1. KAgF2 (R-3m): SevenNet-0 (machine-learned potential) (remark: doubtful: it relaxed to a cell whose proportions differ from the given one's by over 8%) cell volume V (hexagonal axes, 12 atoms) 283.5 Å³
2. LaSBr (P63mc): r²SCAN+D4 conventional cell volume 202.7 Å³, number of formula units Z 2
3. SnGe6Pb (Pm): MACE-MPA-0 (machine-learned potential) cell volume V (8 atoms) 215.1 Å³
4. WTiS3Se (P3m1): PBE+D3(BJ) unit cell volume 110.2 Å³, number of atoms in the cell 6
5. MgTaN2 (P63/mmc): r²SCAN volume of the unit cell 82.64 Å³, number of atoms in the cell 8
6. KScNb2O6 (Amm2): MACE-MPA-0 (machine-learned potential) volume of the conventional unit cell (Z = 2) 269.9 Å³
7. MnFe4Si3 (Amm2): r²SCAN cell volume V 371.2 Å³, number of atoms in the cell 32
8. WNi (P4/mmm): rSCAN unit cell volume (2 atoms) 25.91 Å³
9. ZrV5Mo6 (Immm): r²SCAN unit cell volume (Z = 2) 358.6 Å³
10. Sr2CaPbO (P4/mmm): MACE-MPA-0 (machine-learned potential) unit-cell volume 132.7 Å³, number of formula units Z 1
11. HClO3 (P1): r²SCAN+D4 unit cell volume (Z = 2) 143.1 Å³
12. TiGeSi (C2/c): GGA-PBE unit cell volume (Z = 4) 181.9 Å³